{"compound": "magnesium oxide", "system": "nitrogen–vacancy defect pair (N_O–Vac_O)", "method": "hybrid DFT (HSE06)", "complex binding energy for Fermi energy at mid-gap (positive means attraction) [eV]": 0.61, "complex binding energy for Fermi energy at the conduction band edge (positive means attraction) [eV]": 0.06, "complex binding energy for neutral pair from neutral constituents (positive means attraction) [eV]": 1.94}